Compound; Space group; Functional; Result
D022 VAl3; I4/mmm; PBEsol; "cell volume V 115.2 Å³; number of atoms in the cell 8"
YAgS₂; P3m1, trigonal; PET-OMat-S (machine-learned potential); "unit cell volume 94.02 Å³; number of atoms in the cell 4"
VF3; R-3c; r2SCAN+U; "cell volume (hexagonal axes, Z = 6) 300.5 Å³; volume per atom 12.52 Å³"
W₂Co₂CuAl₃; Pmmm, orthorhombic; r2SCAN; "conventional cell volume 105.5 Å³; number of atoms in the cell 8; volume per atom 13.19 Å³"
niobium disulphide; R3̄m, rhombohedral; r2SCAN+D4; "conventional cell volume (hexagonal axes) 181.4 Å³; number of formula units Z 3"
Lu₃Pd₃Tl₂Ga; Amm2, orthorhombic; r2SCAN; unit cell volume (18 atoms) 366.7 Å³
Li₄TiS₄; I4̄2m, tetragonal; optB88-vdW; "conventional cell volume 367.5 Å³; number of formula units Z 2"
Li₄RhH₅; I4/m, tetragonal; r2SCAN+rVV10; volume of the unit cell (20 atoms) 156.8 Å³
BaMgSbH; P4/nmm, tetragonal; PBEsol; cell volume (Z = 2) 195.0 Å³
InGa₄Sb₅; Imm2, orthorhombic; HSE06; "cell volume V 600.6 Å³; number of atoms in the cell 20; volume per atom 30.03 Å³"
Ba₅Bi₂O₂; P4/mmm, tetragonal; MACE-MPA-0 (machine-learned potential); "cell volume (9 atoms) 319.5 Å³; volume per atom 35.50 Å³"
Al5P2As2Bi; R3m; rVV10; "unit cell volume (hexagonal axes) 732.8 Å³; number of atoms in the cell 30; volume per atom 24.43 Å³"
RbKCd₂As₂; P3̄m1, trigonal; PET-OMAD-S (machine-learned potential); "volume of the conventional unit cell 183.0 Å³; number of formula units Z 1; volume per atom 30.50 Å³"
K₂HOBr; P2₁/m, monoclinic; SG4; "unit cell volume (Z = 2) 230.4 Å³; volume per atom 23.04 Å³"
Co₄HfZrSi₄; Cmmm, orthorhombic; PBEsol; "volume of the unit cell (20 atoms) 261.1 Å³; volume per atom 13.05 Å³"
CsRbCaSi₄; P2₁/m, monoclinic; r2SCAN; "unit cell volume 433.9 Å³; number of formula units Z 2"
Mn₃Bi₂O₈; Cmce, orthorhombic; PBE+U; "unit cell volume 678.6 Å³; number of atoms in the cell 52"
CuAgGaBO₄; I4̄, tetragonal; MS1; unit cell volume (16 atoms) 168.6 Å³
Pt₃Fe; P4/mmm, tetragonal; LDA; volume of the conventional unit cell (Z = 1) 56.17 Å³
MnFeNi₂; Pmmm, orthorhombic; PBE; "unit cell volume (4 atoms) 47.30 Å³; volume per atom 11.83 Å³"
Ca₂PdPt₂; Immm, orthorhombic; r2SCAN; "cell volume 208.5 Å³; number of atoms in the cell 10; volume per atom 20.85 Å³"
Na₁₆Al₈Ta₅Nb₃O₄₀; P1, triclinic; r2SCAN; "volume of the conventional unit cell 863.3 Å³; number of formula units Z 1; volume per atom 11.99 Å³"
SrCrF₆; C2/m, monoclinic; r2SCAN+U; "unit cell volume (Z = 2) 200.0 Å³; volume per atom 12.50 Å³"
NaMgAs; P4/nmm, tetragonal; PET-OMAD-S (machine-learned potential); "unit-cell volume 136.7 Å³; number of atoms in the cell 6; volume per atom 22.78 Å³"